Simulation summary

With r2SCAN, we obtain for Ni3B [P2_1/m, monoclinic] an E_hull of 87 meV atom⁻¹, an atomization energy per atom of 5.19 eV atom⁻¹, a density of states at the Fermi level of 0.55 per eV per atom, a Sommerfeld parameter γ from the bare DOS at EF of 5.20 mJ/(mol K²) and a ρ of 8.33 g/cm^3. As measured, Ni3B (Pnma) has a Sommerfeld coefficient of 11.2 mJ/(mol K²) (single crystal) and a density of 8.17 g/cm³ (298 K).

With r2SCAN, we obtain for Ta5N6 [P6_3/mcm, hexagonal] an E_hull of 18 meV atom⁻¹, an atomization energy per atom of 7.54 eV atom⁻¹, a density of states at the Fermi level of 0.35 per eV per atom, a Sommerfeld parameter γ from the bare DOS at EF of 9.1 mJ/(mol K²), a ρ of 13.53 g/cm^3 and an energy of formation including the spin-orbit interaction of -1.301 eV atom⁻¹.

With r2SCAN, we obtain for La3Ag2Zn2Si4 [Immm, orthorhombic] an E_hull of 19 meV atom⁻¹, an atomization energy per atom of 4.17 eV atom⁻¹, a density of states at the Fermi level of 0.48 per eV per atom, a Sommerfeld parameter γ from the bare DOS at EF of 12.4 mJ/(mol K²) and a ρ of 6.23 g/cm^3.

Calculations on Sr2Rh5Cu5 [Pmmm] with r2SCAN yield an E_hull of 18 meV atom⁻¹, an atomization energy per atom of 4.32 eV atom⁻¹, a density of states at the Fermi level of 0.59 per eV per atom, a Sommerfeld parameter γ from the bare DOS at EF of 16.8 mJ/(mol K²) and a ρ of 8.49 g/cm^3.

With r2SCAN, we obtain for Ba3Au5 [Cmcm] an E_hull of 0.0 meV atom⁻¹, an atomization energy per atom of 3.71 eV atom⁻¹, a density of states at the Fermi level of 0.38 per eV per atom, a Sommerfeld parameter γ from the bare DOS at EF of 7.12 mJ/(mol K²), a ρ of 9.66 g/cm^3 and an energy of formation including the spin-orbit interaction of -0.794 eV atom⁻¹.

With r2SCAN, we obtain for SrGa3 [P6_3/mmc, hexagonal] an E_hull of 121 meV atom⁻¹, an atomization energy per atom of 2.98 eV atom⁻¹, a density of states at the Fermi level of 0.48 per eV per atom, a Sommerfeld parameter γ from the bare DOS at EF of 4.52 mJ/(mol K²) and a ρ of 5.30 g/cm^3.

With r2SCAN, we obtain for Y6Al2CN [Fm-3m] an E_hull of 0.0 meV atom⁻¹, an atomization energy per atom of 5.24 eV atom⁻¹, a density of states at the Fermi level of 0.28 per eV per atom, a Sommerfeld parameter γ from the bare DOS at EF of 6.7 mJ/(mol K²) and a ρ of 4.53 g/cm^3.

With r2SCAN, we obtain for Zr2GaC MAX phase an E_hull of 38 meV atom⁻¹, an atomization energy per atom of 6.29 eV atom⁻¹, a density of states at the Fermi level of 0.30 per eV per atom, a Sommerfeld parameter γ from the bare DOS at EF of 2.80 mJ/(mol K²) and a ρ of 6.45 g/cm^3.

With r2SCAN, we obtain for YIrPO [P4/nmm, tetragonal] an E_hull of 44 meV atom⁻¹, an atomization energy per atom of 6.53 eV atom⁻¹, a density of states at the Fermi level of 0.22 per eV per atom, a Sommerfeld parameter γ from the bare DOS at EF of 2.04 mJ/(mol K²), a ρ of 8.73 g/cm^3 and an energy of formation including the spin-orbit interaction of -2.148 eV atom⁻¹.

Calculations on La2Ag4Al5 [Immm] with r2SCAN yield an E_hull of 74 meV atom⁻¹, an atomization energy per atom of 3.73 eV atom⁻¹, a density of states at the Fermi level of 0.27 per eV per atom, a Sommerfeld parameter γ from the bare DOS at EF of 6.9 mJ/(mol K²) and a ρ of 6.01 g/cm^3.

Calculations on Zr5Ru4Ga [P4/mmm] with r2SCAN yield an E_hull of 65 meV atom⁻¹, an atomization energy per atom of 6.30 eV atom⁻¹, a density of states at the Fermi level of 0.47 per eV per atom, a Sommerfeld parameter γ from the bare DOS at EF of 11.1 mJ/(mol K²) and a ρ of 8.77 g/cm^3.

With r2SCAN, we obtain for Y2Ni2Al [Cmmm] an E_hull of 49 meV atom⁻¹, an atomization energy per atom of 4.70 eV atom⁻¹, a density of states at the Fermi level of 0.53 per eV per atom, a Sommerfeld parameter γ from the bare DOS at EF of 6.30 mJ/(mol K²) and a ρ of 5.56 g/cm^3.

With r2SCAN, we obtain for La5AuZn2 [I4/mcm] an E_hull of 42 meV atom⁻¹, an atomization energy per atom of 3.62 eV atom⁻¹, a density of states at the Fermi level of 1.07 per eV per atom, a Sommerfeld parameter γ from the bare DOS at EF of 20.24 mJ/(mol K²), a ρ of 7.18 g/cm^3 and an energy of formation including the spin-orbit interaction of -0.379 eV atom⁻¹.

Calculations on Y8PtCu2 [C2/m, monoclinic] with r2SCAN yield an E_hull of 48 meV atom⁻¹, an atomization energy per atom of 4.54 eV atom⁻¹, a density of states at the Fermi level of 0.75 per eV per atom, a Sommerfeld parameter γ from the bare DOS at EF of 19.4 mJ/(mol K²), a ρ of 5.96 g/cm^3 and an energy of formation including the spin-orbit interaction of -0.312 eV atom⁻¹.

With r2SCAN, we obtain for YAg5Al7 [Imm2, orthorhombic] an E_hull of 7 meV atom⁻¹, an atomization energy per atom of 3.54 eV atom⁻¹, a density of states at the Fermi level of 0.24 per eV per atom, a Sommerfeld parameter γ from the bare DOS at EF of 7.4 mJ/(mol K²) and a ρ of 5.98 g/cm^3.

With r2SCAN+rVV10, we obtain for Ca2PtAl [R3m, rhombohedral] an E_hull of 79 meV atom⁻¹, an atomization energy per atom of 4.27 eV atom⁻¹, a density of states at the Fermi level of 0.66 per eV per atom, a Sommerfeld parameter γ from the bare DOS at EF of 6.24 mJ/(mol K²), a ρ of 4.33 g/cm^3 and an energy of formation including the spin-orbit interaction of -0.682 eV atom⁻¹.

Calculations on Y8As3Se5 [R-3m, rhombohedral] with r2SCAN yield an E_hull of 0.0 meV atom⁻¹, an atomization energy per atom of 5.38 eV atom⁻¹, a density of states at the Fermi level of 0.30 per eV per atom, a Sommerfeld parameter γ from the bare DOS at EF of 11.5 mJ/(mol K²) and a ρ of 5.69 g/cm^3.

Calculations on CuAuGa [P4_2/mmc, tetragonal] with r2SCAN yield an E_hull of 79 meV atom⁻¹, an atomization energy per atom of 3.46 eV atom⁻¹, a density of states at the Fermi level of 0.28 per eV per atom, a Sommerfeld parameter γ from the bare DOS at EF of 1.95 mJ/(mol K²), a ρ of 10.65 g/cm^3 and an energy of formation including the spin-orbit interaction of -0.080 eV atom⁻¹.

Calculations on Y2Ag [Cmcm, orthorhombic] with r2SCAN yield an E_hull of 38 meV atom⁻¹, an atomization energy per atom of 3.89 eV atom⁻¹, a density of states at the Fermi level of 0.90 per eV per atom, a Sommerfeld parameter γ from the bare DOS at EF of 6.39 mJ/(mol K²) and a ρ of 5.90 g/cm^3.

With r2SCAN, we obtain for CaPdAl9 [P6_3/mmc, hexagonal] an E_hull of 40 meV atom⁻¹, an atomization energy per atom of 3.77 eV atom⁻¹, a density of states at the Fermi level of 0.31 per eV per atom, a Sommerfeld parameter γ from the bare DOS at EF of 8.0 mJ/(mol K²) and a ρ of 3.21 g/cm^3.

Calculations on MgNiAl3 [Pnma, orthorhombic] with r2SCAN yield an E_hull of 35 meV atom⁻¹, an atomization energy per atom of 3.73 eV atom⁻¹, a density of states at the Fermi level of 0.28 per eV per atom, a Sommerfeld parameter γ from the bare DOS at EF of 3.30 mJ/(mol K²) and a ρ of 3.36 g/cm^3.

With r2SCAN, we obtain for Mg4Pd5Zn [P4/mmm] an E_hull of 4 meV atom⁻¹, an atomization energy per atom of 3.58 eV atom⁻¹, a density of states at the Fermi level of 0.30 per eV per atom, a Sommerfeld parameter γ from the bare DOS at EF of 7.0 mJ/(mol K²) and a ρ of 7.53 g/cm^3.

Calculations on YGaCl [P-3m1, trigonal] with r2SCAN+rVV10 yield an E_hull of 0.0 meV atom⁻¹, an atomization energy per atom of 4.53 eV atom⁻¹, a density of states at the Fermi level of 0.16 per eV per atom, a Sommerfeld parameter γ from the bare DOS at EF of 1.14 mJ/(mol K²) and a ρ of 4.50 g/cm^3.

Calculations on Sc2TiNiCu2Al3 [Amm2] with r2SCAN yield an E_hull of 22 meV atom⁻¹, an atomization energy per atom of 4.50 eV atom⁻¹, a density of states at the Fermi level of 0.49 per eV per atom, a Sommerfeld parameter γ from the bare DOS at EF of 10.44 mJ/(mol K²) and a ρ of 4.80 g/cm^3.

With r2SCAN, we obtain for MgNiSi3 [Cmmm, orthorhombic] an E_hull of 71 meV atom⁻¹, an atomization energy per atom of 4.28 eV atom⁻¹, a density of states at the Fermi level of 0.22 per eV per atom, a Sommerfeld parameter γ from the bare DOS at EF of 2.65 mJ/(mol K²) and a ρ of 3.63 g/cm^3.

Calculations on Nb4Al2CN [P-3m1, trigonal] with r2SCAN yield an E_hull of 82 meV atom⁻¹, an atomization energy per atom of 6.36 eV atom⁻¹, a density of states at the Fermi level of 0.29 per eV per atom, a Sommerfeld parameter γ from the bare DOS at EF of 5.44 mJ/(mol K²) and a ρ of 6.58 g/cm^3.

Calculations on Ti4In2ON [P-3m1, trigonal] with r2SCAN yield an E_hull of 58 meV atom⁻¹, an atomization energy per atom of 5.21 eV atom⁻¹, a density of states at the Fermi level of 0.62 per eV per atom, a Sommerfeld parameter γ from the bare DOS at EF of 11.76 mJ/(mol K²) and a ρ of 6.56 g/cm^3.

Calculations on KPtSn3 [I4mm, tetragonal] with r2SCAN yield an E_hull of 17 meV atom⁻¹, an atomization energy per atom of 3.66 eV atom⁻¹, a density of states at the Fermi level of 0.42 per eV per atom, a Sommerfeld parameter γ from the bare DOS at EF of 5.00 mJ/(mol K²), a ρ of 7.30 g/cm^3 and an energy of formation including the spin-orbit interaction of -0.382 eV atom⁻¹.

With r2SCAN, we obtain for HfIr2Au [P4/mmm] an E_hull of 93 meV atom⁻¹, an atomization energy per atom of 6.65 eV atom⁻¹, a density of states at the Fermi level of 0.78 per eV per atom, a Sommerfeld parameter γ from the bare DOS at EF of 7.32 mJ/(mol K²), a ρ of 19.73 g/cm^3 and an energy of formation including the spin-orbit interaction of -0.654 eV atom⁻¹.

With r2SCAN, we obtain for Au8InGe2 [C2/m, monoclinic] an E_hull of 94 meV atom⁻¹, an atomization energy per atom of 3.37 eV atom⁻¹, a density of states at the Fermi level of 0.28 per eV per atom, a Sommerfeld parameter γ from the bare DOS at EF of 7.4 mJ/(mol K²), a ρ of 15.12 g/cm^3 and an energy of formation including the spin-orbit interaction of 0.044 eV atom⁻¹.

Calculations on Rb2BaAcF8 [I-4m2, tetragonal] with r2SCAN yield an E_hull of 81 meV atom⁻¹, an atomization energy per atom of 4.67 eV atom⁻¹, a density of states at the Fermi level of 1.17 per eV per atom, a Sommerfeld parameter γ from the bare DOS at EF of 33.1 mJ/(mol K²), a ρ of 4.63 g/cm^3 and an energy of formation including the spin-orbit interaction of -3.495 eV atom⁻¹.

With r2SCAN, we obtain for Pd7InGa2 [I4/mmm, tetragonal] an E_hull of 58 meV atom⁻¹, an atomization energy per atom of 4.21 eV atom⁻¹, a density of states at the Fermi level of 0.22 per eV per atom, a Sommerfeld parameter γ from the bare DOS at EF of 5.1 mJ/(mol K²) and a ρ of 10.26 g/cm^3.